Computed values

* wolframite-type InO$_4$V (P2/c): DFT-r2SCAN unit cell volume (12 atoms) 132.3 Å³
* Br$_9$Rb$_2$Ta$_3$ (C2/m): DFT-r2SCAN unit cell volume 1791 Å³, number of formula units Z 4
* NbO$_6$Pb$_2$Ti (Pmm2): MACE-MPA-0 (machine-learned potential) unit cell volume (10 atoms) 136.8 Å³
* CScTeY (P6$_3$mc): DFT-HSE06 unit cell volume 161.3 Å³, number of formula units Z 2, volume per atom 20.16 Å³